First-principles data

Ba3Mg2Cu2Bi4 in P-3m1
functional: Hartree-Fock
unit cell volume (11 atoms): 399.8 Å³

NbAsBr in Cm
functional: PBE
remark: doubtful: the cells may differ in a second way, such as a distortion that only some of them made, so their differences needn't come from the stated change
unit cell volume (Z = 6): 436.3 Å³
volume per atom: 24.24 Å³

AlB3As4 in Imm2
functional: LDA
unit cell volume: 489.1 Å³
number of formula units Z: 4

TaNb2Mo3 in P2/m
functional: HSE06
unit cell volume (Z = 1): 98.90 Å³

NiIn2 in Fm-3m
functional: HSE06
unit cell volume: 234.3 Å³
number of formula units Z: 4

CsKIn2O2 in P1
functional: HSE06
unit cell volume: 157.3 Å³
number of atoms in the cell: 6
volume per atom: 26.22 Å³

Sr2InSi in Amm2
functional: r²SCAN
unit cell volume: 256.7 Å³
number of formula units Z: 2

ZrPdCuSn in F-43m
functional: HSE12s
unit cell volume (16 atoms): 275.6 Å³
volume per atom: 17.23 Å³

Ti3O in P-31c
functional: PBEsol
unit cell volume (16 atoms): 211.2 Å³

HgZnS2 in P3m1
functional: PBEsol
unit cell volume: 265.4 Å³
number of formula units Z: 3
volume per atom: 22.12 Å³

TeIBr in P2_1/c
functional: optB86b-vdW
unit cell volume (Z = 4): 465.6 Å³

InAl3N3As in Pm
functional: r²SCAN
unit cell volume: 112.5 Å³
number of atoms in the cell: 8
volume per atom: 14.06 Å³

SnSb2Te4 in R-3m
functional: optB86b-vdW
unit cell volume (hexagonal axes): 682.1 Å³
number of atoms in the cell: 21

NiCd4 in Im-3m
functional: r²SCAN
unit cell volume: 218.2 Å³
number of formula units Z: 2

In2AlBP4 in I-42m
functional: PET-MAD-S 1.6 (machine-learned potential)
unit cell volume (Z = 2): 323.3 Å³

HfTi2TaN4 in P2/m
functional: AM05
unit cell volume (8 atoms): 81.18 Å³
volume per atom: 10.15 Å³

SnHPO3 in R3
functional: r2SCAN+rVV10
unit cell volume (hexagonal axes): 284.9 Å³
number of atoms in the cell: 18

Sr3TlN in P6_3/mmc
functional: r2SCAN+rVV10
unit cell volume: 304.9 Å³
number of atoms in the cell: 10

Cs3LiMo6Se8 in P-1
functional: r²SCAN
unit cell volume: 470.2 Å³
number of formula units Z: 1
volume per atom: 26.12 Å³

HfZrNi6B in P4mm
functional: SevenNet-0 (machine-learned potential)
unit cell volume (Z = 1): 112.2 Å³
volume per atom: 12.46 Å³

Mg3Sb2 in P-3m1
functional: HSEsol
unit cell volume (5 atoms): 127.8 Å³
volume per atom: 25.57 Å³

CSe2 in Pbcn
functional: rVV10
unit cell volume: 343.8 Å³
number of formula units Z: 4

CdZn2O3 in Cc
functional: r2SCANh
unit cell volume (Z = 4): 312.7 Å³
volume per atom: 13.03 Å³

Ag2PbMnCl6 in R-3
functional: PET-OMat-S (machine-learned potential)
unit cell volume (hexagonal axes, Z = 3): 802.5 Å³

Sr2ZrHfO6 in C2/m
functional: PBEsol
unit cell volume: 272.2 Å³
number of formula units Z: 2
volume per atom: 13.61 Å³

TaVO5 in Pnma
functional: r2SCAN+rVV10
unit cell volume: 457.5 Å³
number of formula units Z: 4

S in P3_121
functional: PBE
remark: doubtful
unit cell volume (3 atoms): 102.0 Å³

Mg5Sc3 in Cmmm
functional: HSE06
unit cell volume: 369.7 Å³
number of formula units Z: 2

Cu3ScAl2SiSe8 in P-4
functional: PET-OMat-S (machine-learned potential)
unit cell volume (15 atoms): 352.6 Å³

W3MoSi8 in Cmmm
functional: PBE
unit cell volume (24 atoms): 327.6 Å³
volume per atom: 13.65 Å³

NiPd5C2 in C2
functional: PET-OMat-S (machine-learned potential)
unit cell volume (Z = 2): 205.7 Å³

LiZnVO4 in Pc
functional: r²SCAN
unit cell volume: 181.0 Å³
number of atoms in the cell: 14